[r2SCAN meta-GGA] AlVMoO7 [Pnma]: CBM effective mass = 5.00 m_e